We ran HISS on La2AsTe in No. 123 and found that its volume of the unit cell (Z = 1) is 126.4 Å³ and its volume per atom is 31.60 Å³. We ran r²SCAN on ordered ScBiTe0.5Se0.5 in No. 99 and found that its cell volume V (6 atoms) is 158.1 Å³ and its volume per atom is 26.34 Å³. When TaMnZn in Ama2 is calculated with RPBE, the unit cell volume is 345.7 Å³ and the number of formula units Z is 8. We ran PET-OMAD-S (machine-learned potential) on TlGaSeTe in No. 99 and found that its cell volume is 99.28 Å³, its number of atoms in the cell is 4 and its volume per atom is 24.82 Å³. We ran r2SCAN+U+rVV10 on Fe3Mo2Cl12 in P1 and found that its unit cell volume (17 atoms) is 375.2 Å³. When NbPdTe4 in No. 8 is calculated with rev-vdW-DF2, the volume of the conventional unit cell is 310.1 Å³, the number of formula units Z is 2 and the volume per atom is 25.84 Å³. When Zr4Si2CN in P-3m1 is calculated with PBEsol, the unit-cell volume (8 atoms) is 123.6 Å³ and the volume per atom is 15.45 Å³. When Nb4CNS2 in No. 164 is calculated with PET-OMAD-S (machine-learned potential), the conventional cell volume (Z = 1) is 105.7 Å³. When La3Ga3Mo2O12 in No. 1 is calculated with r²SCAN, the volume of the conventional unit cell is 264.8 Å³ and the number of atoms in the cell is 20. We ran CHGNet 0.3.0+D3(BJ) (machine-learned potential) on ordered Ga0.5Al0.5P in No. 156 and found that its cell volume V (4 atoms) is 80.56 Å³. When SrYLuF8 in C2 is calculated with r²SCAN, the conventional cell volume (22 atoms) is 285.4 Å³. We ran LDA on Hf2Ti2BiSb in No. 107 and found that its unit-cell volume is 236.4 Å³, its number of formula units Z is 2 and its volume per atom is 19.70 Å³. We ran Stillinger-Weber (force field) on Hg3SSeTe in P3m1 and found that its unit cell volume (Z = 2) is 344.6 Å³. When Rb2AgVS4 in No. 70 is calculated with r2SCAN+rVV10, the cell volume (Z = 8) is 1756 Å³ and the volume per atom is 27.44 Å³. We ran r2SCAN+rVV10 on Tl2Te5 in C2/m and found that its conventional cell volume (14 atoms) is 489.4 Å³. When CaY in Pm-3m is calculated with PET-MAD-S 1.6 (machine-learned potential), the cell volume V is 72.91 Å³ and the number of formula units Z is 1. When SrCu2GeSe4 in No. 40 is calculated with r²SCAN, the unit cell volume is 763.5 Å³, the number of formula units Z is 4 and the volume per atom is 23.86 Å³. When 3R-ZrCl2 is calculated with BEEF-vdW, the cell volume V (hexagonal axes, Z = 3) is 207.4 Å³. When Al4CO4 in No. 36 is calculated with r²SCAN, the unit cell volume (Z = 4) is 445.6 Å³ and the volume per atom is 12.38 Å³. We ran HSE06 on K2BaMnV2O8 in No. 164 and found that its conventional cell volume (14 atoms) is 209.0 Å³. We ran LDA on pyrite-type PbO2 and found that its cell volume V (Z = 4) is 150.8 Å³. We ran HSE06 on PdPtS2 in No. 47 and found that its unit cell volume (Z = 1) is 74.96 Å³. We ran MACE-MPA-0 (machine-learned potential) on LiBa4CuC2O10 in I-42m and found that its cell volume V (Z = 2) is 525.5 Å³. We ran r²SCAN on K2AlF5 in No. 123 and found that its conventional cell volume (Z = 1) is 128.1 Å³.